Computed values

## rhombohedral BaTa2As2O11 [R-3m]
PBEsol results
wavenumber of the lowest-lying optical phonon at the Brillouin zone centre (negative if imaginary): -71.62 cm⁻¹
orientationally averaged electronic relative permittivity ε_r,∞: 3.953
direction-averaged n(0): 1.988
optical anisotropy Δn (n_e − n_o): -0.104